Computed values

* Y2Rh5AgB2 (P4/mbm): DFT (r2SCAN) product of resistivity and electron mean free path along the least favourable axis 30.5 ×10⁻¹⁶ Ω m²